DFT results

Crystal; Method; Shear modulus [GPa]; Young's modulus [GPa]
cubic Sn2K2O3; r²SCAN+rVV10; 21; 50